Calculated properties

MgHg2STeSe in P1 was studied in DFT-HSE06, where its B0 equals 48 GPa.
SrLaMg10 in Pmmm was studied in DFT-r2SCAN, where its mean Bader basin volume V_Bader of Sr equals 24.3 Å^3, its mean Bader basin volume V_Bader of La equals 31.5 Å^3 and its mean Bader basin volume V_Bader of Mg equals 24.8 Å^3.
Bi3B5O12 in Pnma was studied in r2SCAN+rVV10, where its elastic modulus c11 equals 158 GPa, its elastic modulus c12 equals 40.3 GPa, its elastic modulus c13 equals 52.0 GPa, its elastic modulus c22 equals 148 GPa, its elastic modulus c23 equals 35.4 GPa and its elastic modulus c33 equals 128 GPa.
ZnIn2Se3S in P1 was studied in DFT-r2SCAN, where its r2SCAN gap without SOC equals 1.60 eV.
Within DFT-r2SCAN, Y3Mg3CuZnAl in P-6 is found to have an ωp of 3.16 eV, a root mean square (RMS) electron velocity on the Fermi surface of 3.82 ×10⁵ m/s, a figure of merit ρ0λ of 20.0 ×10⁻¹⁶ Ω m², an ωp,min of 1.77 eV, a max. plasma freq. of 4.86 eV and a resistivity–mean free path product along the best axis of 8.56 ×10⁻¹⁶ Ω m².
Within DFT-HSE06, CsRb2HgH5 in I4/mcm is found to have a computed min. direct gap of 3.92 eV, a computed band gap in the presence of spin-orbit coupling of 3.84 eV and a computed smallest same-k valence-to-conduction gap with SOC of 3.84 eV.
Hf5Fe4Ni in P4/mmm was studied in DFT-r2SCAN, where its DOS at EF with SOC equals 0.43 per eV per atom and its cohesive energy with SOC equals 5.51 eV/atom.
Within DFT-r2SCAN, CaEuH2Cl2 in P4mm is found to have a formation energy from the elements of -1.8 eV/atom.
Au3Zn5 in Cmmm was studied in DFT-r2SCAN, where its reflectance (λ = 450 nm) equals 74 %, its reflectance (λ = 550 nm) equals 79 %, its reflectance (λ = 633 nm) equals 80 % and its reflectance (λ = 650 nm) equals 81 %.
AlNbO4 in Cmcm was studied in DD-RSH-CAM, where its computed lowest direct bandgap equals 6.690 eV.
CeTe in Fm-3m was studied in r2SCAN+rVV10, where its mean Bader charge on cerium atoms equals 1.47 e and its mean Bader charge on tellurium atoms equals -1.47 e.
Within DFT-r2SCAN, the (010) surface of Y6Rh5Pd in Cmmm (7.2 Å film) is found to have a work function Φ of 3.6 eV.
Within r2SCAN+rVV10 with HSE06 band edges, molybdenum phosphide (10-10) (P-6m2) on top of 4H silicon carbide (10-10) (remark: this method failed a lab check: a barrier's change between two metals on one substrate) is found to have an n-type SBH of 1.54 eV and a p-type SBH of 1.61 eV.
Ba8Rh2Au in C2/m was studied in r2SCAN+rVV10, where its mean atomic volume equals 47 A^3/atom.
Interstitial Co in CaCo2O4 in Pnma (in the growth that favours it most) was studied in r2SCAN with HSE06 band edges, where its formation energy (charge +3, Fermi level at VBM) equals 2.56 eV, its formation energy (charge +1, Fermi level at VBM) equals 3.63 eV and its formation energy (charge 0, Fermi level at VBM) equals 5.74 eV.
Experiment gives MnSO4·5H2O (P-1) a refractive index of 1.495 (at 589 nm). jokokuite (MnSO4·5H2O) was studied in r2SCAN+U+rVV10 and HSE06, where its ε∞ equals 2.30, its ionic part of the relative permittivity equals 3.88, its refr. index equals 1.52, its Δn equals 0.020, its sub-bandgap reflectance equals 0.042 and its αe equals 13.1 Å³ per formula unit.
NaTa6Nb4S4 in P4/mmm was studied in DFT-r2SCAN, where its mass per unit volume equals 9.40 g/cm3, its ΔE vs. competing phases equals 51 meV per atom, its atomization energy per atom equals 6.41 eV/atom and its DOS at the Fermi level equals 0.63 per eV per atom.
As measured, BaO (Fm-3m) has a shear modulus of 36.7 GPa (rock salt, 280 K, adiabatic, Hill average of single-crystal constants, ultrasonic pulse), a Poisson's ratio of 0.297 (rock salt, 298 K, adiabatic, Hill average of single-crystal constants, ultrasonic pulse), a C11 of 122 GPa (cubic, single crystal, 298 K) and a C12 of 50 GPa. Within PBE+D3, rock-salt BaO is found to have an isotropic shear modulus of 36.9 GPa, a Young's modulus (isotropic average) of 94.9 GPa, a polycrystalline Poisson's ratio ν of 0.284, an elastic constant C11 of 128 GPa, an elastic constant C12 of 46.1 GPa and an elastic constant C13 of 46.1 GPa.
Within DFT-r2SCAN, La12Co6Ni in Im-3 is found to have a magnetic moment of 0.0 μB per atom.
V5Ge in Cmmm was studied in r2SCAN+rVV10, where its formation energy from the elements equals -0.2 eV/atom.
P on N's site in wurtzite AlN in P63mc was studied in r2SCAN with HSE06 band edges, where its (+2/+3) charge transition level above the VBM equals 0.45 eV, its (+2/+3) charge transition level below the CBM equals 5.15 eV, its (+1/+2) charge transition level above the VBM equals 0.49 eV, its (+1/+2) charge transition level below the CBM equals 5.11 eV, its (0/+1) charge transition level above the VBM equals 1.17 eV and its donor ionization energy (0/+1) equals 4.43 eV.
Within DFT-PBEsol, Fe6Ge2B in P-62m is found to have a Drude plasma energy ħω_p in the majority-spin channel of 3.0 eV, a majority-spin density of states at the Fermi level of 0.15 per eV per atom, a majority-spin electron–phonon coupling constant λ of 0.19, an electron–phonon transport coupling constant λtr for majority-spin carriers of 0.20, an ωp for minority-spin electrons of 1.0 eV and an electron-phonon coupling strength in the minority spin channel of 0.52.
Within DFT-PBEsol, SrYPt2Ga2 in P-3m1 is found to have an elastic constant C33 of 84.53 GPa, an elastic constant C44 of 27.32 GPa, a Drude plasma energy ħω_p averaged over directions of 5.049 eV, a Drude ħω_p (ab-plane component) of 5.805 eV, a c-axis Drude plasma frequency of 3.012 eV and a mean ρ0 × λ over crystal directions of 12.65 10⁻¹⁶ Ω m².
Ba2SrSiCl2 in Immm was studied in r2SCAN+rVV10, where its lowest optical phonon frequency at Γ (imaginary shown as negative) equals 63.80 cm-1.
Within DFT-PBEsol, Ta3NbAs4 in C2 is found to have a lowest optical phonon frequency at Γ (imaginary shown as negative) of 100.3 cm-1.
Within DFT-r2SCAN, Mg4IrGa in I4/mcm is found to have a real part of the relative permittivity at 633 nm of -7.7 and an optical dielectric constant (imaginary part, 633 nm) of 17.
Within r2SCAN+rVV10, Cs2ReCl6 in Fm-3m (temperature: 300 K) is found to have a phonon frequency below which 50% of the heat is carried of 28 cm-1 and a phonon frequency below which 90% of the heat is carried of 51 cm-1.
Within DFT-r2SCAN, Pd2HfGa in P63/mmc is found to have a CIE 1976 lightness of 65, a CIELAB a* of -2, a CIELAB yellow-blue coordinate b* of -13 and a colour coordinate C* (CIELAB) of 13.
SnP2O7 in P-1 was studied in DFT-r2SCAN, where its static εr equals 6.
Within DFT-r2SCAN, Zr4ZnAs in P4/mcc is found to have a mean Bader charge on zirconium atoms of 0.73 e, a mean Bader charge on zinc atoms of -1.38 e and a mean Bader charge on arsenic atoms of -1.52 e.
The (100) facet of MgCd2Hg2Te5 in Imm2 (9.2 Å slab) was studied in DFT-HSE06, where its computed band-gap energy equals 1.8 eV.
Within optB88-vdW, the point defect Ru_{Sc}^0 in ScTaRuIr in F-43m (32-atom simulation cell) is found to have an electronic density of states near the Fermi level (within about 0.4 eV) of 0.710 states/eV per atom.